Computed values

compound & space group & method & estimated Ce³⁺ Stokes shift [eV] & estimated PL linewidth of each Ce(III) doublet component at T = 300 K [meV] \\
\hline
GdSiPN4 & I-4 & an estimate of Ce³⁺'s light (r2SCAN+U ΔSCF and a learned potential's force constants) & 0.17 & 172 \\